First-principles data

compound, space group, method, remark, net magnetic moment [μB per formula unit]
ScGe, Pnma, PBE, -, 0.00
HfZrMo4, F-43m, r2SCAN, -, 0.00
orthorhombic Co2 In1 Ir1 Sc12 Si2, Immm, r2SCAN, the magnetic order is undecided, 0.00
orthorhombic Al3 Li1 Rh1, Cmcm, r2SCAN+rVV10, -, 0.00
tetragonal Au1 Mn2 Ni2, P4/mbm, OFR2, another spin order may be lower, 7.91
rhombohedral Li1 Lu2 Na1 O4, R3m, HSE06, -, 0.00
tetragonal Al3 Co4 Ti1, I4/mmm, AM05, other calculations of this phase find no net moment, 0.75
monoclinic Co1 Fe1, Cm, r2SCAN, -, 4.69